Simulation summary

Compound & Symmetry & Method & Stiffness matrix element C44 [GPa] & Free-carrier plasma energy averaged over all directions [eV] & ⟨ρλ⟩ (orientational average) [10⁻¹⁶ Ω m²] & Poisson's ratio (Hill) & v_L (polycrystal) [km s⁻¹] & v_t (polycrystal) [km s⁻¹] \\
\hline
cubic CdIn2 & Fm-3m & r2SCAN & 7.01 & 7.984 & 10.23 & 0.429 & 2.657 & 0.939 \\